Computed values

- Ho₃AlC (space group Pm3̄m, cubic), at: R: PBEsol, harmonic top-to-bottom frequency ratio of the lowest-lying gap in the PBEsol phonon spectrum (1 when there is no gap) 1.36, ZPE (PBEsol) 34.3 meV/atom, S_vib (298 K, PBEsol) 177.5 J/(mol K), harmonic C_v(298 K) from PBEsol 114.0 J/(mol K), frequency ω_min of the lowest-lying phonon branch at the high-symmetry point R (GGA-PBEsol, imaginary shown as negative) 24 cm-1
- AcC6 (space group P6/mmm): PBEsol, harmonic, at constant volume harmonic C_v(298 K) from PBEsol 82.6 J/(mol K)
- Tm₂NiAs₂ (space group P6₃/mmc, hexagonal): r2SCAN, quasi-harmonic to first order, at constant pressure, with the electrons' part, if any r2SCAN-calculated heat capacity Cp at 300 K 121.0 J/(mol K)
- Nb (space group Im-3m): PET-OMAD-S (machine-learned potential) linear CTE α_avg (300 K) 8.311 ppm/K, Gruneisen gamma at 300 K 1.617, C_P(T = 300 K) 24.31 J/(mol K), S at 298.15 K 37.40 J/(mol K) [expt.: linear thermal expansion coefficient 7.31 10⁻⁶/K (bcc, 291 to 573 K), Grüneisen parameter 1.68 (at normal volume (V/V0 = 1)), heat capacity 25.1 J/(mol K) (bcc), standard entropy 36.27 J/(mol K) (298 K)]
- Li7Cr2O6F3 (space group P-1): harmonic phonons (r2SCAN+U, with PBEsol+U's Born charges) r2SCAN+U vibrational entropy S_vib at 298 K 277 J/(mol K), wavenumber of the softest cell-doubling mode from r²SCAN+U (negative when imaginary) 74 cm-1, ω_upper/ω_lower of the lowest-lying phonon gap (r2SCAN+U, 1 if none) 1, max. phonon frequency at q = 0 (r2SCAN+U, without NAC) 692 cm-1, frequency of the most unstable phonon mode from r²SCAN+U (negative, or 0 if all modes are stable) 0 cm-1, r2SCAN+U frequency of the lowest zone-center optical mode (imaginary reported as negative) 146 cm-1
- K₅GdO₄ (space group Pmmn, orthorhombic): a learned potential, harmonic, at constant volume, on a structure that the potential relaxed and DFT didn't harmonic vibrational heat capacity at T = 298 K using a machine-learning force field (MLFF) 226 J/(mol K)
- ottemannite tin sesquisulfide (Sn2S3), temperature: 300: self-consistent phonons (a learned potential corrected by r2SCAN+rVV10, on DFT's structure as the potential relaxed it when warm) SCPH vibrational entropy S_vib at 300 K (r2SCAN-corrected potential) 166.0 J/(mol K), SCPH stabilisation temperature with a machine-learned force field corrected to the r2SCAN level 0.0 K
- CsCuWSe₄ (space group I4̄, tetragonal), element: Cs: r2SCAN+rVV10, harmonic r2SCAN ratio of the top to the bottom of the first phonon gap (1 if gapless) 1.11, E_ZPE (r2SCAN) 25.7 meV/atom, r2SCAN vibrational entropy at 298 K 293.3 J/(mol K), average vibrational frequency of Cs (r2SCAN) 53 cm-1, mean force constant of Cs (r2SCAN) 23 N/m, RMS displacement of Cs along one axis at 0 K (r2SCAN) 0.0511 Å
- half-Heusler HfPtSn: r2SCAN, harmonic r2SCAN ratio of the top to the bottom of the first phonon gap (1 if gapless) 1.08, E_ZPE (r2SCAN) 25.4 meV/atom, r2SCAN vibrational entropy at 298 K 111.6 J/(mol K)
- Pt₃Au (space group Pm3̄m, cubic): PET-OMAD-S (machine-learned potential) linear CTE α_avg (300 K) 8.656 ppm/K, Gruneisen gamma at 300 K 2.381, C_P(T = 300 K) 98.72 J/(mol K), S at 298.15 K 165.28 J/(mol K)
- CaLaO2I (space group Cmcm), temperature: 300: PET-MAD, anharmonic (SCPH), at 300 K, on a structure that the potential relaxed and DFT didn't volume at 300 K from SCPH with a machine-learned potential 23.42 Å³/atom, vibrational entropy at 300 K from SCPH with a machine-learning potential 156.0 J/(mol K)
- Na (space group Im-3m): PET-OMAD-S (machine-learned potential) (remark: doubtful) linear CTE α_avg (300 K) 61.62 ppm/K, Gruneisen gamma at 300 K 1.316, C_P(T = 300 K) 26.33 J/(mol K), S at 298.15 K 49.56 J/(mol K) [expt.: linear thermal expansion coefficient 70.6 10⁻⁶/K (bcc, 293.15 K), Grüneisen parameter 1.25 (298 K, from thermal expansion data), heat capacity 28.1 J/(mol K) (bcc, 298 K), standard entropy 51.21 J/(mol K) (298 K)]
- β-beryllium oxide (BeO): PET-OMAD-S (machine-learned potential) lowest zone-center optical phonon frequency (negative if imaginary) 163.2 cm-1, linear CTE α_avg (300 K) 4.477 ppm/K, Gruneisen gamma at 300 K 0.862, C_P(T = 300 K) 26.62 J/(mol K), S at 298.15 K 15.176 J/(mol K) [expt.: BeO (P63mc): Grüneisen parameter 1.27, heat capacity 25.52 J/(mol K) (298 K); BeO (alpha, P63mc): standard entropy 13.77 J/(mol K) (298.15 K); BeO (wurtzite, P63mc): linear thermal expansion coefficient 9 10⁻⁶/K (ceramic)]
- dolomite-type barium titanium borate (BaTi(BO3)2): a learned potential, harmonic, on a structure that the potential relaxed and DFT didn't upper edge divided by lower edge of the lowest-frequency gap in the phonon spectrum computed with a machine-learning force field (1 without a gap) 1.15, zero-point vibrational energy (ZPVE) from a machine-learning interatomic potential 95.7 meV/atom, S_vib (298 K, MLIP) 175 J/(mol K)
- Cs₂Pt₃Se₄ (space group Fmmm, orthorhombic), element: Cs: PBEsol, harmonic, at constant volume harmonic C_v(298 K) from PBEsol 216.0 J/(mol K)
- KW2O6 (space group P4/mmm): PET-MAD, harmonic (on a structure that the potential relaxed and DFT didn't) upper edge divided by lower edge of the lowest-frequency gap in the phonon spectrum computed with a machine-learning force field (1 without a gap) 1, zero-point vibrational energy (ZPVE) from a machine-learning interatomic potential 61.3 meV/atom, S_vib (298 K, MLIP) 180.0 J/(mol K), harmonic vibrational heat capacity at T = 298 K using a machine-learning force field (MLFF) 179.1 J/(mol K)
- rock-salt calcium telluride (CaTe) (space group Fm3̄m, cubic): PET-OMAD-S (machine-learned potential) linear CTE α_avg (300 K) 13.72 ppm/K, Gruneisen gamma at 300 K 1.308, C_P(T = 300 K) 49.00 J/(mol K), S at 298.15 K 80.66 J/(mol K) [expt.: standard entropy 80.8 J/(mol K) (B1, 298.15 K)]
- chalcopyrite copper aluminum disulfide (CuAlS2) (space group I4̄2d, tetragonal): GGA-PBEsol linear CTE α_avg (300 K) 6.307 ppm/K, Gruneisen gamma at 300 K 0.853, C_P(T = 300 K) 86.84 J/(mol K), S at 298.15 K 107.00 J/(mol K)
- Cs₂SiIF₅ (space group P6̄, hexagonal): a learned potential, harmonic, on a structure that the potential relaxed and DFT didn't upper edge divided by lower edge of the lowest-frequency gap in the phonon spectrum computed with a machine-learning force field (1 without a gap) 1.48, zero-point vibrational energy (ZPVE) from a machine-learning interatomic potential 51.1 meV/atom, S_vib (298 K, MLIP) 324.9 J/(mol K)
- AlGaSb2 (space group P-4m2): PET-OMAD-S (machine-learned potential) linear CTE α_avg (300 K) 5.428 ppm/K, Gruneisen gamma at 300 K 0.594, C_P(T = 300 K) 93.44 J/(mol K), S at 298.15 K 143.64 J/(mol K)
- antifluorite magnesium stannide (Mg2Sn): GGA-PBEsol lowest zone-center optical phonon frequency (negative if imaginary) 190.8 cm-1, linear CTE α_avg (300 K) 16.08 ppm/K, Gruneisen gamma at 300 K 1.381, C_P(T = 300 K) 72.33 J/(mol K), S at 298.15 K 103.05 J/(mol K) [expt.: linear thermal expansion coefficient 16 10⁻⁶/K (300 K), Grüneisen parameter 1.27 (high-temperature value, thermal expansion), heat capacity 72.5 J/(mol K) (300 K), standard entropy 101.5 J/(mol K) (298 K)]
- PtIn2 (space group Fm-3m): PET-OMAD-S (machine-learned potential) lowest zone-center optical phonon frequency (negative if imaginary) 134.9 cm-1, linear CTE α_avg (300 K) 12.46 ppm/K, Gruneisen gamma at 300 K 1.969, C_P(T = 300 K) 74.55 J/(mol K), S at 298.15 K 129.75 J/(mol K)
- LiLuO₂ (space group I4₁/amd, tetragonal): GGA-PBEsol lowest zone-center optical phonon frequency (negative if imaginary) 119.8 cm-1, linear CTE α_avg (300 K) 8.882 ppm/K, Gruneisen gamma at 300 K 0.788, C_P(T = 300 K) 82.84 J/(mol K), S at 298.15 K 90.92 J/(mol K)
- cubic barium fluoride (BaF2): PET-OMAD-S (machine-learned potential) lowest zone-center optical phonon frequency (negative if imaginary) 174.5 cm-1, linear CTE α_avg (300 K) 20.83 ppm/K, Gruneisen gamma at 300 K 1.921, C_P(T = 300 K) 72.60 J/(mol K), S at 298.15 K 98.97 J/(mol K) [expt.: Grüneisen parameter 1.61 (from thermal expansion, bulk modulus and specific heat, thermoelastic data), heat capacity 71.1 J/(mol K) (300.7 K), standard entropy 96.4 J/(mol K) (298 K)]
- CaCu₃Co₄O₁₂ (space group Im3̄, cubic), double counting: following, kelvin: 600: PBEsol+DMFT at 600 K magnetic-ion character at the poorer band edge in DMFT, set to 0 if gapless or if a wide band determines the gap 0.0 %, electronic heat capacity coefficient by DMFT 74 mJ/(mol K²)
- SnSiGe2 (space group P-4m2): PET-OMAD-S (machine-learned potential) lowest zone-center optical phonon frequency (negative if imaginary) 55.18 cm-1, linear CTE α_avg (300 K) 4.512 ppm/K, in-plane (⊥ c) coefficient of linear thermal expansion at 300 K -3.614 ppm/K, c-axis coefficient of thermal expansion (CTE) at 300 K 20.76 ppm/K, Gruneisen gamma at 300 K 0.524, C_P(T = 300 K) 91.80 J/(mol K)
- B32 NaIn: r2SCAN, quasi-harmonic to first order, at constant pressure, with the electrons' part, if any r2SCAN-calculated heat capacity Cp at 300 K 51.2 J/(mol K)
- ThV₂O₇ (space group R3̄m, rhombohedral): PBEsol, harmonic top-to-bottom frequency ratio of the lowest-lying gap in the PBEsol phonon spectrum (1 when there is no gap) 1.04, ZPE (PBEsol) 66.9 meV/atom, S_vib (298 K, PBEsol) 248 J/(mol K), harmonic C_v(298 K) from PBEsol 189 J/(mol K)
- SrCaPd₂H₄ (space group P4/mmm, tetragonal): PBEsol, harmonic top-to-bottom frequency ratio of the lowest-lying gap in the PBEsol phonon spectrum (1 when there is no gap) 3, ZPE (PBEsol) 88.8 meV/atom, S_vib (298 K, PBEsol) 171.2 J/(mol K), harmonic C_v(298 K) from PBEsol 128.0 J/(mol K)
- NbB₂ (niobium diboride) (space group P6₃/mmc, hexagonal): PBEsol, quasi-harmonic to first order, at constant pressure isobaric heat capacity C_p at 300 K (PBEsol) 54.6 J/(mol K) [expt.: NbB2 (hexagonal, P6/mmm): heat capacity 48 J/(mol K)]
- InAl₃P₄ (space group R3m, rhombohedral): GGA-PBEsol lowest zone-center optical phonon frequency (negative if imaginary) 54.84 cm-1, linear CTE α_avg (300 K) 3.422 ppm/K, Gruneisen gamma at 300 K 0.510, C_P(T = 300 K) 169.92 J/(mol K), S at 298.15 K 190.08 J/(mol K)
- Ta₂O₃Cl₄ (space group C2/m, monoclinic): r2SCAN+D4, harmonic r2SCAN ratio of the top to the bottom of the first phonon gap (1 if gapless) 1.14, E_ZPE (r2SCAN) 49.5 meV/atom, r2SCAN vibrational entropy at 298 K 260.1 J/(mol K)